Simulation summary

3C-carborundum by CHGNet 0.3.0 (machine-learned potential) => volume of the conventional unit cell (Z = 4) 83.90 Å³
V₂Ti₂C₃ (space group C2/m, no. 12) by r²SCAN => cell volume 150.9 Å³, number of atoms in the cell 14
NaKGeAs₂ (space group Ima2, no. 46) by GGA-PBE => cell volume 585.1 Å³, number of formula units Z 4
wurtzite gallium monoarsenide (space group P6₃mc, no. 186) by PBEsol+D3(BJ) => unit-cell volume 89.49 Å³, number of formula units Z 2, volume per atom 22.37 Å³